Calculated properties

We ran r²SCAN+U+rVV10 shifted to the HSE06 gap on orthorhombic Cs2GaTiI6 in #71 and found that its long-wavelength index of refraction is 2.26, its electronic contribution to the dielectric constant is 5.11, its index of refraction n for 589 nm light is 2.67, its energy at which direct absorption first reaches 1 per micrometre is 2.09 eV, its calculated absorption onset energy minus bandgap is 0.10 eV and its energy at which direct absorption first reaches 10 per micrometre is 2.68 eV.
We ran DFT-PBEsol on monoclinic SrTiF5 in #15 (at 1.5 GPa) and found that its frequency of the lowest Γ-point optical mode (negative values denote imaginary frequencies) is 23.85 cm⁻¹.
We ran r²SCAN+rVV10 on Sc2BiSe in P63/mmc and found that its width of the photon-energy range with indefinite permittivity is 0.26 eV, its C* value in CIELAB colour space is 2, its L* is 72, its a* value is -2, its CIE b* is 0.0 and its plasma energy (minimum over polarisation directions) is 1.53 eV.
When melt-quenched amorphous hafnium tantalum lanthanum oxide (Hf0.54Ta0.25La0.21O2.02) is calculated with r²SCAN+rVV10 (remark: a learned potential made the glass; this method failed its lab check; its conductivities tend to be low), the κAF at 300 K is 0.784 W m⁻¹ K⁻¹ and the thermal diffusivity a (T = 300 K) is 0.328 mm²/s.